Computed values

crystal & symmetry & functional & result \\
\hline
Ba4PbF10 & I4/mmm, no. 139 & r²SCAN & unit cell volume (30 atoms) 578.4 Å³ \\
SnWO4 & Ama2 & r²SCAN & unit cell volume (Z = 4) 330.5 Å³; volume per atom 13.77 Å³ \\
Nb2MoO6 & P21/m, no. 11 & r²SCAN & unit cell volume 405.0 Å³; number of atoms in the cell 36 \\
FrCs2I2Br & Cm & PBEsol & unit cell volume (24 atoms) 1283 Å³ \\
WMoO6 & Fm-3m, no. 225 & CHGNet 0.3.0 (machine-learned potential) & unit cell volume 458.1 Å³; number of formula units Z 4 \\
K6BeSi8 & Pa-3 & r²SCAN & unit cell volume 1929 Å³; number of atoms in the cell 60 \\
Lu5Ge4 & Cmce, no. 64 & r²SCAN & unit cell volume (36 atoms) 805.7 Å³ \\
Be & R-3m, no. 166 & vdW-DF3-opt2 & unit cell volume (hexagonal axes) 70.29 Å³; number of atoms in the cell 9 \\
KSnO2 & P21/c, no. 14 & r2SCAN+rVV10 & unit cell volume 558.4 Å³; number of atoms in the cell 32; volume per atom 17.45 Å³ \\
Pb3ZnSnGe4O14 & C2, no. 5 & r²SCAN & unit cell volume 650.4 Å³; number of formula units Z 2 \\
NaCaLuF6 & P3, no. 143 & LDA & unit cell volume (9 atoms) 100.5 Å³ \\
Ca2FeNi16 & R3m, no. 160 & r²SCAN & unit cell volume (hexagonal axes, Z = 3) 708.5 Å³ \\
SbAs3TeS5 & P21, no. 4 & r2SCAN+D4 & unit cell volume 530.2 Å³; number of formula units Z 2 \\
cubic ZnTe & - & revPBE+D3(BJ) & unit cell volume (Z = 4) 220.1 Å³ \\
TaMo3N4 & P2/m & PET-OMAD-S (machine-learned potential) & unit cell volume 80.02 Å³; number of formula units Z 1 \\
Ag2HgGeSeS3 & Pc & r²SCAN & unit cell volume (16 atoms) 382.6 Å³ \\
anatase TiO2 & - & LDA & unit cell volume 132.3 Å³; number of formula units Z 4; volume per atom 11.03 Å³ \\
CuGa3O5 & P21/m, no. 11 & r²SCAN & unit cell volume 772.6 Å³; number of atoms in the cell 72 \\
Na3IF2 & P-3m1, no. 164 & LDA & unit cell volume 103.2 Å³; number of formula units Z 1 \\
BaSn2 & P-3m1, no. 164 & r2SCAN+rVV10 & unit cell volume (Z = 1) 105.7 Å³ \\
In5Sn & R32, no. 155 & PBEsol & unit cell volume (hexagonal axes, 18 atoms) 464.7 Å³ \\
Cs4TlF5 & I4, no. 79 & r2SCAN-L & unit cell volume 517.1 Å³; number of atoms in the cell 20 \\
ZnPtO2 & P42/mmc, no. 131 & r²SCAN & unit cell volume 99.12 Å³; number of formula units Z 2; volume per atom 12.39 Å³ \\
Al4P3As & Amm2, no. 38 & PBE & unit cell volume 343.9 Å³; number of formula units Z 2 \\
Ba5In4Te4S7 & Imm2, no. 44 & r²SCAN & unit cell volume 1294 Å³; number of formula units Z 2 \\
ordered Rb0.5Na0.5I & R-3m, no. 166 & r2SCAN+rVV10 & unit cell volume (hexagonal axes) 481.1 Å³; number of atoms in the cell 12 \\
ordered Zr0.5Hf0.5N & Pmmn, no. 59 & r²SCAN & unit cell volume 94.28 Å³; number of atoms in the cell 8 \\
Pb2SSe & Pmm2, no. 25 & PBEsol & unit cell volume 108.4 Å³; number of formula units Z 1; volume per atom 27.11 Å³ \\
Bi2SSe2 & R3m, no. 160 & r2SCAN+rVV10 & unit cell volume (hexagonal axes, Z = 3) 421.1 Å³ \\
CoV2Se4 & C2/m & r²SCAN & unit cell volume 264.5 Å³; number of formula units Z 2; volume per atom 18.89 Å³ \\
TaNb3C4 & R-3m, no. 166 & r²SCAN & unit cell volume (hexagonal axes) 269.2 Å³; number of formula units Z 3 \\
RbGdNb2O7 & P4/mmm, no. 123 & PBE+U & unit cell volume 172.5 Å³; number of atoms in the cell 11 \\